Computed values

glassy Si–Te–O (10 at.% Si, 23.3 at.% Te and 66.7 at.% O)
functional: r2SCAN+rVV10
remark: a learned potential made the glass; this method failed its lab check; its conductivities tend to be low
κAF(300 K): 0.534 W/m·K
thermal diffusivity a (T = 300 K): 0.267 mm²/s